First-principles data

[r2SCAN+D3(BJ)] C7H5P (Pc): unit cell volume = 309.2 Å³, number of atoms in the cell = 26, volume per atom = 11.89 Å³
[rev-vdW-DF2] Hf5S2Se6Te2 (P3m1): cell volume = 378.1 Å³, number of formula units Z = 1
[PET-OMAD-S (machine-learned potential)] Si2N2O (Cmc21): volume of the unit cell = 239.8 Å³, number of atoms in the cell = 20
[GFN1-xTB (tight binding)] AlB7N8 (Cmm2) (remark: doubtful: it relaxed to a cell whose proportions differ from the given one's by over 8%): cell volume = 330.2 Å³, number of formula units Z = 2
[PET-OMat-S (machine-learned potential)] Al2CO (I-42d): cell volume = 183.0 Å³, number of atoms in the cell = 16
[LAK] hexagonal-diamond Ge (P6_3/mmc): unit-cell volume (4 atoms) = 96.33 Å³
[PET-OMat-S (machine-learned potential)] HfZrLiCuSn4 (Pmm2): unit-cell volume (Z = 1) = 164.0 Å³
[HSE06] BaCa2PSb (P4mm): unit cell volume (Z = 1) = 191.6 Å³, volume per atom = 38.32 Å³